Simulation summary

tetragonal TaCrO4 in I41md was studied in r2SCAN+U, where its Cr spin moment magnitude (with SOC) equals 2.44 μB. Within DFT (LDA), a neutral Pt vacancy (site 1 of 4) in Hf2Pt9Sb in P4/mmm (24-atom cell) is found to have a DOS within ~0.4 eV of EF of 0.401 states/eV per atom. rhombohedral Mo6SrTe8 in R-3 was studied in r2SCAN+rVV10, where its principal component of the electric field gradient at the strontium site equals -4.48 ×10²¹ V/m², its Sr quadrupolar asymmetry parameter ηQ equals 0.00, its size of the Sr NMR quadrupolar coupling CQ equals 33.1 MHz, its frequency of the uppermost Sr NQR line equals 5.51 MHz, its principal component of the electric field gradient at the molybdenum site equals -3.50 ×10²¹ V/m² and its Mo quadrupolar asymmetry parameter ηQ equals 0.39. MnP-type ZrTe in Pnma was studied in r2SCAN+rVV10, where its B0 equals 95 GPa. Conduction electrons in tetragonal AlPt5P in P4/mmm was studied in r2SCAN + spin-orbit coupling (remark: The undoped crystal's own electrons and holes change the coefficient by 10 μV/K or more up to 10²¹ per cm³ at 300 K, up to 10²¹ at 600 K and up to 10²¹ at 900 K, and the second set's often at heavier doping and lower temperature too. Those values hang on the overlap, and on giving electrons and holes the same relaxation time. r2SCAN can close a real gap. HSE06 gives these bands no gap), where its highest power factor normalised by the relaxation time at 300 K equals 0.75 ×10¹⁰ W/(m K² s), its highest power factor normalised by the relaxation time at 600 K equals 2.4 ×10¹⁰ W/(m K² s) and its highest power factor normalised by the relaxation time at 900 K equals 4.7 ×10¹⁰ W/(m K² s). B-type Lu2Si2O7 was studied in DFT-r2SCAN, where its per-atom electron population of the occupied Lu(5d) states equals 1.1, its Lu 5d-band center vs. VBM (occupied states) equals -3.37 eV, its per-atom electron population of the occupied Lu(4f) states equals 14, its Lu 4f-band center vs. VBM (occupied states) equals -2.05 eV, its per-atom electron population of the occupied Si(3p) states equals 0.9 and its Si 3p-band center vs. VBM (occupied states) equals -4.50 eV. Conduction electrons in monoclinic AlCuSeS in Cc was studied in r2SCAN + spin-orbit coupling, where its Seebeck coefficient (1e+18 cm⁻³ doping, 300 K) equals -288 μV K⁻¹, its Seebeck coefficient (1e+19 cm⁻³ doping, 300 K) equals -117 μV K⁻¹ and its Seebeck coefficient (1e+20 cm⁻³ doping, 300 K) equals -54 μV K⁻¹. Within r2SCAN+rVV10, triclinic In2ZnTe3S in P1 (at 600 K) is found to have a frequency at which the normalised accumulated lattice thermal conductivity reaches 50% of 28 cm^-1 and a frequency at which the normalised accumulated lattice thermal conductivity reaches 90% of 53 cm^-1. hexagonal Zr5Ge3 in P63/mcm (-1% biaxial strain in the (0001) plane) was studied in DFT-PBEsol, where its atomic volume equals 19 Å3/atom. the cubic SnNiSe(100) surface in P213 (no spin) was studied in r2SCAN+rVV10, where its surface formation energy equals 0.9 J/m². the monoclinic Al3BNP3(010) surface in Cm (5.2 Å film) was studied in DFT-HSE06, where its computed Eg equals 0.8 eV. Within r2SCAN+U, monoclinic Ni2Gd2O5 in Cc is found to have a mass per unit volume of 7.33 g/cm3 and an energy relative to competing phases of 122 meV per atom. trigonal Al4CuAg2Ir in P3m1 (+1.6% uniaxial strain along [11-20]) was studied in DFT-r2SCAN, where its computed Eg equals 0.0 eV. Within DFT-r2SCAN, orthorhombic Sc7S in Cmcm is found to have a PDOS(EF) of scandium 3d orbitals per eV per atom of Sc of 0.74 and a PDOS(EF) of sulfur 3p orbitals per eV per atom of S of 0.040. the Al0.3125Ga0.6875Sb/In0.6875Al0.3125As0.5625Sb0.4375 heterojunction (substrate: GaSb(001)) was studied in HSE06 + spin-orbit coupling, where its CBO (second layer relative to the first layer) equals -0.597 eV, its VBO (first layer relative to the second layer) equals 0.252 eV, its computed energy gap of the first layer equals 0.984 eV and its computed energy gap of the second layer equals 0.639 eV. trigonal La3As2Te in P-3m1 was studied in PBEsol + spin-orbit coupling, where its resistivity ρ at 300 K equals 24 μΩ cm. Within DFT-r2SCAN, orthorhombic ZrSi7 in Cmcm is found to have a mass per unit volume of 3.07 g/cm3, an energy relative to competing phases of 133 meV per atom, an E_coh of 4.91 eV per atom and a total density of states (TDOS) at EF of 0.24 per eV per atom. Be on Zn's site in ZnBe2S3 in Fdd2 (in the growth that favours it most) was studied in r2SCAN with HSE06 band edges, where its formation energy with the Fermi level at midgap equals 0.02 eV. I4/mcm Hf2Ge(112) on Pm-3m LaAlO3(110) was studied in r2SCAN+rVV10 (remark: this method failed a lab check: work of separation), where its W_sep equals 2.31 J/m². orthorhombic NiTaB2 in Cmcm was studied in DFT-r2SCAN, where its B0 equals 308 GPa. Within DFT-r2SCAN, tetragonal PbTi2Zr2P in I4mm is found to have a minimum optical phonon frequency ω_min at the Γ point (imaginary modes negative) of 99.39 cm^-1. CeTcMnSi2 in I-4m2 was studied in DFT-r2SCAN, where its principal component of the electric field gradient at the technetium site equals -2.65 ×10²¹ V/m², its Tc quadrupolar asymmetry parameter ηQ equals 0.00, its size of the Tc NMR quadrupolar coupling CQ equals 8.28 MHz, its frequency of the uppermost Tc NQR line equals 1.38 MHz, its principal component of the electric field gradient at the manganese site equals 2.62 ×10²¹ V/m² and its Mn quadrupolar asymmetry parameter ηQ equals 0.00. Within DFT-r2SCAN, the N_{O}-Ga_{Zn} complex in ZnO is found to have a binding energy ((Ga_{Zn}–N_{O})^{+} from Ga_{Zn}^{+} + N_{O}^{0}, > 0 is attractive) of 0.18 eV and a binding energy ((Ga_{Zn}–N_{O})^{0} from Ga_{Zn}^{+} + N_{O}^{-}, > 0 is attractive) of 0.92 eV. Within DFT-r2SCAN, rhombohedral NH4YbCl3 in R3 is found to have a conduction-band effective mass of 0.46 mₑ. Within r2SCAN+rVV10, rhombohedral Ce2SeCl2 in R-3m is found to have a principal component of the electric field gradient at the selenium site of 1.33 ×10²¹ V/m², a Se quadrupolar asymmetry parameter ηQ of 0.20, a principal component of the electric field gradient at the chlorine site of -1.42 ×10²¹ V/m², a Cl quadrupolar asymmetry parameter ηQ of 0.01, a size of the Cl NMR quadrupolar coupling CQ of 2.81 MHz and a frequency of the uppermost Cl NQR line of 1.41 MHz. C_{Zr} in amorphous zirconium-oxygen (33.3 at.% Zr and 66.7 at.% O) (mean over sites) was studied in DFT-HSE06 (remark: this method failed its lab check; a learned potential made the glass; only 3 of 6 sites gave a value), where its U_eff (q = -1) equals -1.31 eV. rhombohedral AuKCl2 in R-3m was studied in r2SCAN+rVV10, where its hole effective mass in the ab plane equals 11 mₑ and its hole effective mass along [001] equals 1.7 mₑ. Hf2Pt2ZnHg in C2/m (+0.8% biaxial strain in the (001) plane) was studied in DFT-r2SCAN, where its lattice parameter along the a axis equals 9.000 Å, its cell parameter along the b axis equals 4.449 Å, its unit cell dimension c equals 5.423 Å, its mass per unit volume equals 15.54 g/cm3, its average distance from each atom to its closest neighbor equals 2.725 Å and its distance from zinc to the closest atom in its first coordination shell equals 2.710 Å. Sr7Hf(BO3)6 in R-3 was studied in DFT-r2SCAN, where its average Bader charge of Sr equals 1.66 e, its average Bader charge of Hf equals 2.74 e, its average Bader charge of B equals 2.40 e and its average Bader charge of O equals -1.60 e. monoclinic SnNp2Cl8 in C2/m was studied in r2SCAN+rVV10, where its principal component of the electric field gradient at the tin site equals 8.43 ×10²¹ V/m² and its Sn quadrupolar asymmetry parameter ηQ equals 0.09. Na9O2Br3 in P-3m1 was studied in DFT-r2SCAN, where its hole effective mass in the ab plane equals 2.2 mₑ and its hole effective mass along [001] equals 0.70 mₑ. Within DD-RSH-CAM, H_{i} in chalcopyrite ZnSiP2 is found to have an ε(+/-) − Ev of 1.37 eV and an Ec − ε(+/-) of 0.66 eV.